1. monoclinic Na3PuBr7 (space group #8): r2SCAN+rVV10 magnetic moment at the Pu site 4.03 μB